r2SCAN+rVV10 with HSE06 band edges gives F on the Se site in CsAsSe₂ (No. 61) (8c site (0.14, 0.03, 0.42), most favorable growth conditions for this defect) a charge-state +1 formation energy (E_F at the VB maximum) of 0.41 eV, a charge-state 0 formation energy (E_F at the VB maximum) of 1.02 eV and a charge-state -1 formation energy (E_F at the VB maximum) of 2.23 eV. DFT (r2SCAN) predicts that Ba₂YTiO₆ (No. 225) has a density of states at the Fermi energy of 0.45 per eV per atom. dielectric-dependent PBE0 predicts that amorphous Al₀.₅Sc₀.₅O₁.₀₉N₀.₂₇/GaN (remark: a learned potential made the glass) has a theoretical E_g (insulator) of 5.043 eV. DFT (r2SCAN) predicts that Ta₃P₆TeO₂₄ (No. 146) has a V_zz(Te) of -6.72 ×10²¹ V/m² and an EFG asymmetry parameter η at the Te site of 0.00. rVV10 predicts that B2 YRh (Pm-3m) has a cell length a of 3.455 angstrom. In the lab, it shows a = 3.41 Å (CsCl type, 298 K). r2SCAN with HSE06 band edges predicts that F on the O site in CaTe₂O₅ (No. 14) (4e Wyckoff site, (x, y, z) = (0.48, 0.61, 0.09)) (remark: further charges may be stable) has an emission FWHM at 300 K for hole capture in charge state -1 of 0.65 eV. DFT (r2SCAN) gives Sr₃LaRh₈ (No. 160) a N_4d(E_F) of Sr in states/(eV·Sr atom) of 0.15, a N_5d(E_F) of La in states/(eV·La atom) of 0.21, a N_4f(E_F) of La in states/(eV·La atom) of 0.052 and a N_4d(E_F) of Rh in states/(eV·Rh atom) of 1.31. DFT (r2SCAN) predicts that CuSnBi (P63mc) (at 2 GPa) (remark: without LO-TO splitting) has a highest Γ-point phonon frequency of 178 cm-1.